DFT results

crystal	space group	method	result
Y$_2$ZnPtO$_6$	P2$_1$/c, No. 14	r2SCAN meta-GGA	average Bader charge of Y 2.25 e; average Bader charge of Zn 1.37 e; average Bader charge of Pt 1.51 e; average Bader charge of O -1.23 e
La$_4$Rh$_2$I	R$\bar{3}$m, No. 166	r2SCAN+rVV10	average Bader charge of La 1.14 e; average Bader charge of Rh -1.88 e; average Bader charge of I -0.82 e
hexagonal ZrPuB₄	P6/mmm	r2SCAN meta-GGA	average Bader charge of Pu 1.17 e; average Bader charge of Zr 1.70 e; average Bader charge of B -0.72 e
BaMgIr	P4/nmm, No. 129	r2SCAN meta-GGA	average Bader charge of Ba 1.06 e; average Bader charge of Mg 1.51 e; average Bader charge of Ir -2.56 e
K$_2$BeSi$_4$O$_{10}$	P2$_1$/c, No. 14	r2SCAN meta-GGA	average Bader charge of K 0.89 e; average Bader charge of Be 1.77 e; average Bader charge of Si 3.33 e; average Bader charge of O -1.69 e
Ni$_8$GaP$_2$	P$\bar{1}$, No. 2	r2SCAN meta-GGA	average Bader charge of Ni 0.03 e; average Bader charge of Ga 0.40 e; average Bader charge of P -0.32 e
LiScGe2O6	P21/c	r2SCAN meta-GGA	average Bader charge of Li 0.92 e; average Bader charge of Sc 2.14 e; average Bader charge of Ge 2.49 e; average Bader charge of O -1.34 e
Mg3AuGa3	C2/m	r2SCAN meta-GGA	average Bader charge of Mg 1.56 e; average Bader charge of Au -1.89 e; average Bader charge of Ga -0.93 e
Ag2MoO4	Fd-3m	r2SCAN meta-GGA	average Bader charge of Ag 0.76 e; average Bader charge of Mo 2.66 e; average Bader charge of O -1.05 e
Ru$_4$Ir$_3$	P6$_3$/m, No. 176	r2SCAN meta-GGA	average Bader charge of Ru 0.16 e; average Bader charge of Ir -0.21 e
Ba$_3$Pd$_3$In	Cmcm, No. 63	r2SCAN meta-GGA	average Bader charge of Ba 1.13 e; average Bader charge of Pd -1.06 e; average Bader charge of In -0.19 e
HfZrPd	I4mm	r2SCAN meta-GGA	average Bader charge of Pd -1.52 e
Ba$_2$Sr$_4$Ca$_5$	C2/m, No. 12	r2SCAN meta-GGA	average Bader charge of Ba 0.52 e; average Bader charge of Sr 0.56 e
scrutinyite (lead(IV) oxide)	-	r2SCAN meta-GGA	average Bader charge of Pb 2.19 e; average Bader charge of O -1.09 e
Mg$_2$V$_3$O$_8$	P6$_3$mc, No. 186	r2SCAN+U	average Bader charge of Mg 1.76 e; average Bader charge of V 2.20 e; average Bader charge of O -1.27 e
Cu$_3$Bi	Pm$\bar{3}$m, No. 221	r2SCAN meta-GGA	average Bader charge of Cu 0.01 e; average Bader charge of Bi -0.03 e
Ba$_2$CoN$_2$	I4/mmm, No. 139	r2SCAN meta-GGA	average Bader charge of Ba 1.38 e; average Bader charge of Co 0.43 e; average Bader charge of N -1.59 e
TmRhSn	P$\bar{6}$2m, No. 189	r2SCAN meta-GGA	average Bader charge of Tm 1.59 e; average Bader charge of Rh -1.39 e; average Bader charge of Sn -0.20 e
orthorhombic AlFrH₂	Cmcm	r2SCAN meta-GGA	average Bader charge of Fr 0.80 e; average Bader charge of Al 0.83 e; average Bader charge of H -0.81 e
Y$_2$Fe$_{17}$C$_2$	C2/m, No. 12	r2SCAN meta-GGA	average Bader charge of Y 1.74 e; average Bader charge of Fe -0.04 e; average Bader charge of C -1.43 e
Heusler Rh$_2$MnSn	Fm$\bar{3}$m, No. 225	r2SCAN meta-GGA	average Bader charge of Rh -0.76 e; average Bader charge of Mn 0.86 e; average Bader charge of Sn 0.66 e
La$_{12}$Cr$_5$C$_{15}$	P$\bar{6}$2m, No. 189	r2SCAN meta-GGA	average Bader charge of La 1.57 e; average Bader charge of Cr 0.65 e; average Bader charge of C -1.47 e
Cs$_2$AgBr$_3$	Pnma, No. 62	r2SCAN+rVV10	average Bader charge of Cs 0.84 e; average Bader charge of Ag 0.43 e; average Bader charge of Br -0.70 e
La10As3Se7	C2/m	r2SCAN+rVV10	average Bader charge of La 1.58 e; average Bader charge of As -1.82 e; average Bader charge of Se -1.48 e